Simulation summary

## NaBaPdH3 (space group P63/mmc)
r²SCAN results
mean on site force constant (Na): 40 N/m
mean on site force constant (Ba): 62 N/m
mean on site force constant (Pd): 103 N/m
mean on site force constant (H): 50 N/m

## Cs2InPu3O12 (space group R-3m)
HSE results
computed band gap: 2.1 eV

## BiPdSbO6 (space group P312)
r2SCAN with spin–orbit coupling results
valence spin splitting: 110 meV
conduction spin splitting: 310 meV

## Y2ScCBi (space group P4/mmm)
r²SCAN results
computed band gap: 0.0 eV